DFT results

1. rhombohedral Ga₂GeS [R3̄m]: LDA conventional cell volume (hexagonal axes) 211.0 Å³, number of atoms in the cell 12, volume per atom 17.58 Å³
2. orthorhombic MgO₅Se₂ [Pbcn]: r²SCAN conventional cell volume 428.5 Å³, number of atoms in the cell 32
3. rhombohedral BrCa₄IN₂ [R3̄m]: BEEF-vdW conventional cell volume (hexagonal axes) 537.5 Å³, number of atoms in the cell 24
4. hexagonal CdS [P6₃mc]: PET-OMat-S (machine-learned potential) conventional cell volume 209.3 Å³, number of formula units Z 4
5. hexagonal SSn [P6₃/mmc]: RPBE conventional cell volume (4 atoms) 106.3 Å³
6. monoclinic BiIn₂LaTe₄ [P2/m]: vdW-DF-cx conventional cell volume 278.9 Å³, number of formula units Z 1
7. rhombohedral Au₃Be₃HgMn [R3]: GGA-PBEsol conventional cell volume (hexagonal axes) 335.6 Å³, number of formula units Z 3
8. L12 Ir₃Ti [Pm3̄m]: CHGNet 0.3.0 (machine-learned potential) conventional cell volume (4 atoms) 58.36 Å³
9. orthorhombic Ag₂GeS₃ [Cmc2₁]: HSE conventional cell volume (24 atoms) 544.6 Å³
10. tetragonal NiPd₂Ta [P4/mmm]: vdW-DF2 conventional cell volume (Z = 1) 63.45 Å³
11. rhombohedral B₂BaHfO₆ [R3̄]: LAK conventional cell volume (hexagonal axes, 30 atoms) 394.2 Å³
12. monoclinic I₃OP [P2₁/m]: optB86b-vdW conventional cell volume (Z = 2) 364.9 Å³